DFT results

Q: What does r2SCAN+U give for Ca3Ni3PdO8 (R-3m) (at T = 600 K)?
A: The cubic forces at classical thermal displacements percent of harmonic is 21, the four phonon percent of heat carrying phonons scattering is 8 and the tunnelling percent of conductivity is 14.